Computed values

With r²SCAN+rVV10 with HSE06 band edges, we obtain for ML GeS supported on Ag (111) (remark: this method failed a lab check: a barrier's change between two contacts, against spectra) an electron barrier of 0.903 eV and a hole barrier of 1.496 eV.